Computed values

DFT-r2SCAN gives Sc6Zn2Al in Immm an E$_{form}$ of -0.26 eV per atom.

DFT-r2SCAN gives SrIr$_{3}$Ge$_{7}$ in R-3c, rhombohedral an E$_{form}$ of -0.40 eV per atom.

DFT-r2SCAN gives Ga$_{6}$AlNSb$_{6}$ in Imm2, orthorhombic an E$_{form}$ of -0.15 eV per atom.

DFT-r2SCAN predicts that ThPuH$_{5}$ in P4/mmm, tetragonal has an E$_{form}$ of -0.58 eV per atom.

r²SCAN+rVV10 gives KBiHgBr6 in P312 an E$_{form}$ of -0.97 eV per atom.

DFT-PBEsol predicts that Hf$_{4}$MnFe$_{3}$ in P4/mmm, tetragonal has an E$_{form}$ of -0.33 eV per atom.

r²SCAN+U+rVV10 gives RbMoH2Cl8 in P-1 an E$_{form}$ of -1.02 eV per atom.

DFT-r2SCAN predicts that Tb5Mg24 in I-43m has an E$_{form}$ of -0.06 eV per atom.

DFT-r2SCAN gives RhPu$_{2}$N$_{2}$ in I4/mmm, tetragonal an E$_{form}$ of -1.27 eV per atom.

r²SCAN+U gives Ac$_{2}$FeCrO$_{6}$ in P4/mmm, tetragonal an E$_{form}$ of -3.01 eV per atom.

DFT-PBEsol predicts that CsBaSrO$_{6}$I in R3, rhombohedral has an E$_{form}$ of -1.77 eV per atom.

DFT (LDA) predicts that ordered InAs$_{0.2}$Sb$_{0.8}$ in Cm, monoclinic has an E$_{form}$ of -0.12 eV per atom.

DFT-r2SCAN predicts that TiRh$_{2}$ in Cmmm, orthorhombic has an E$_{form}$ of -0.76 eV per atom.

DFT-r2SCAN predicts that Cu$_{3}$SnSe$_{3}$S in Cm, monoclinic has an E$_{form}$ of -0.36 eV per atom.

r²SCAN+rVV10 predicts that 1T-TiSe2 in P-3m1 has an E$_{form}$ of -1.30 eV per atom.

r²SCAN+U predicts that La4Mn3TiO12 in P-1 has an E$_{form}$ of -3.20 eV per atom.